Au₂Pd₆Cr [P4₂/mnm, no. 136] by DFT (r2SCAN) → E_hull 4 meV/atom, cohesive energy per atom 4.00 eV per atom, N(EF) 1.08 per eV per atom, band value of the electronic specific heat coefficient 22.95 mJ/(mol K²), theoretical density 12.99 g cm⁻³, formation energy per atom including spin-orbit coupling -0.128 eV per atom